DFT results

HfTe [P-6m2], element: Te; r2SCAN+rVV10, harmonic, at constant volume; r²SCAN-calculated harmonic lattice heat capacity C_v at 298 K 48.0 J/(mol K)
Li6TlGe [P4/mmm], at: M; r2SCAN, harmonic, at constant volume; r²SCAN-calculated harmonic lattice heat capacity C_v at 298 K 175.2 J/(mol K)
Li₅Ga₂ [R-3m]; r2SCAN, harmonic, at constant volume; r²SCAN-calculated harmonic lattice heat capacity C_v at 298 K 152.6 J/(mol K)
Sc2GeF8 [Imm2]; r2SCAN+rVV10, harmonic, at constant volume; r²SCAN-calculated harmonic lattice heat capacity C_v at 298 K 232 J/(mol K)
BaPa₂O₆ [P6₃/mmc]; r2SCAN, harmonic, at constant volume; r²SCAN-calculated harmonic lattice heat capacity C_v at 298 K 183.6 J/(mol K)
B₈Se₆S₉ [P6₃/m]; r2SCAN+rVV10, harmonic, at constant volume; r²SCAN-calculated harmonic lattice heat capacity C_v at 298 K 426 J/(mol K)
LiMgIn₂ [I4/mmm]; r2SCAN, harmonic, at constant volume; r²SCAN-calculated harmonic lattice heat capacity C_v at 298 K 94.4 J/(mol K)
NaScS2 [R-3m]; r2SCAN, harmonic, at constant volume; r²SCAN-calculated harmonic lattice heat capacity C_v at 298 K 90.8 J/(mol K)
Cs₂Te [Fm-3m]; r2SCAN+rVV10, harmonic, at constant volume; r²SCAN-calculated harmonic lattice heat capacity C_v at 298 K 74.4 J/(mol K)
Li₂NbSe₂Br [P6₃/mmc]; r2SCAN+rVV10, harmonic, at constant volume; r²SCAN-calculated harmonic lattice heat capacity C_v at 298 K 137.4 J/(mol K)
Li₂PtNbO₂ [P-6m2]; r2SCAN, harmonic, at constant volume; r²SCAN-calculated harmonic lattice heat capacity C_v at 298 K 117.6 J/(mol K)
LaRu₂Ge₂ [I4/mmm], element: Ge; r2SCAN, harmonic, at constant volume; r²SCAN-calculated harmonic lattice heat capacity C_v at 298 K 117.0 J/(mol K)